BaV6O11 (space group #194) | BEEF-vdW | total magnetization per formula unit 10.00 μ_B
Fe2PtCu8 (space group #12) | TM (remark: another spin order may be lower) | total magnetization per formula unit 5.69 μ_B
Mn2IrNi3Ga2 (space group #115) | HSE06 | total magnetization per formula unit 9.11 μ_B
forsterite (Mg2SiO4) (space group Pnma) | PBEsol | total magnetization per formula unit 0.00 μ_B
Ba3MnFe2O9 (space group #186) | HSE06 | total magnetization per formula unit 5.00 μ_B
FePt2 (space group #71) | r²SCAN | total magnetization per formula unit 3.89 μ_B
CuTa2O6 (space group #2) | r²SCAN+D3(BJ)-ATM (remark: not the ground state) | total magnetization per formula unit 1.00 μ_B
Fe4ZnGaN2 (space group #187) | r²SCAN+rVV10 (remark: another spin order may be lower) | total magnetization per formula unit 7.42 μ_B